Computed values

Task: estimate the DFT (r2SCAN) result for Ca4C3S in P1.
Answer: permittivity at 633 nm (ε1) 5.8 and permittivity at 633 nm (ε2) 3.8

Q: What does DFT (r2SCAN) give for Ir3HfSc2 in Cmmm?
A: The permittivity at 633 nm (ε1) is -3.8 and the permittivity at 633 nm (ε2) is 15.

Q: What does DFT (r2SCAN) give for VW2Mo2 in C2/m?
A: The permittivity at 633 nm (ε1) is -0.28 and the permittivity at 633 nm (ε2) is 26.

Q: What does DFT (r2SCAN) give for Mg2SrBa in Fm-3m?
A: The permittivity at 633 nm (ε1) is -2.8 and the permittivity at 633 nm (ε2) is 13.

Q: What does DFT (r2SCAN) give for Y2PdZn7 in P-4m2?
A: The permittivity at 633 nm (ε1) is -12 and the permittivity at 633 nm (ε2) is 8.3.

Q: What does r2SCAN+rVV10 give for La8P3Se5 in R-3m?
A: The permittivity at 633 nm (ε1) is 2.6 and the permittivity at 633 nm (ε2) is 1.3.

Task: estimate the DFT (r2SCAN) result for Pt4NiCo3 in I4/mmm.
Answer: permittivity at 633 nm (ε1) -8.0 and permittivity at 633 nm (ε2) 32

Q: What does DFT (r2SCAN) give for RuZn2Ga in P21/m?
A: The permittivity at 633 nm (ε1) is 7.0 and the permittivity at 633 nm (ε2) is 20.

Q: What does DFT (r2SCAN) give for YPtAu2 in I-4m2?
A: The permittivity at 633 nm (ε1) is 0.82 and the permittivity at 633 nm (ε2) is 26.

Q: What does r2SCAN+rVV10 give for La8As3NSe4 in R-3m?
A: The permittivity at 633 nm (ε1) is 5.0 and the permittivity at 633 nm (ε2) is 1.2.

Q: What does DFT (r2SCAN) give for ZnPt2Zr in Fm-3m?
A: The permittivity at 633 nm (ε1) is -4.5 and the permittivity at 633 nm (ε2) is 5.9.

Task: estimate the DFT (r2SCAN) result for PtScSi in P-62m.
Answer: permittivity at 633 nm (ε1) 4.1 and permittivity at 633 nm (ε2) 14

Q: What does r2SCAN+rVV10 give for IrPdTe6 in R-3?
A: The permittivity at 633 nm (ε1) is -8.6 and the permittivity at 633 nm (ε2) is 30.

Q: What does DFT (r2SCAN) give for YHfPd2 in R-3m?
A: The permittivity at 633 nm (ε1) is -4.6 and the permittivity at 633 nm (ε2) is 13.

Task: estimate the DFT (r2SCAN) result for Ni4Zr3Si2 in P-62m.
Answer: permittivity at 633 nm (ε1) 5.2 and permittivity at 633 nm (ε2) 31

Task: estimate the DFT (r2SCAN) result for Pb3La4 in I-43d.
Answer: permittivity at 633 nm (ε1) 6.9 and permittivity at 633 nm (ε2) 17

Task: estimate the DFT (r2SCAN) result for RbZn2F6 in P-31m.
Answer: permittivity at 633 nm (ε1) 2.0 and permittivity at 633 nm (ε2) 1.4

Q: What does r2SCAN+rVV10 give for Bi3Pd2Sr3 in Cmcm?
A: The permittivity at 633 nm (ε1) is 4.3 and the permittivity at 633 nm (ε2) is 12.

Q: What does DFT (r2SCAN) give for ScZrFeRh in P4mm?
A: The permittivity at 633 nm (ε1) is 1.1 and the permittivity at 633 nm (ε2) is 22.

Q: What does DFT (r2SCAN) give for In3HgNa2 in Pmm2?
A: The permittivity at 633 nm (ε1) is -20 and the permittivity at 633 nm (ε2) is 30.

Q: What does DFT (r2SCAN) give for Ca6Cu2Si7 in C2/m?
A: The permittivity at 633 nm (ε1) is 6.6 and the permittivity at 633 nm (ε2) is 13.

Q: What does DFT (r2SCAN) give for AgZr2Y in P4mm?
A: The permittivity at 633 nm (ε1) is -9.2 and the permittivity at 633 nm (ε2) is 20.

Task: estimate the DFT (r2SCAN) result for GaNi4La2Si in P-3m1.
Answer: permittivity at 633 nm (ε1) -4.0 and permittivity at 633 nm (ε2) 15

Q: What does DFT (r2SCAN) give for Rh3Mg7 in C2/m?
A: The permittivity at 633 nm (ε1) is -1.1 and the permittivity at 633 nm (ε2) is 15.